According to HSE06, GeMo2O8 (space group P2/c) has a unit cell volume of 244.9 Å³, a number of formula units Z of 2 and a volume per atom of 11.13 Å³.
According to r²SCAN, trigonal Au2GdBaGe2 (space group P-3m1) has a volume of the conventional unit cell (6 atoms) of 147.4 Å³.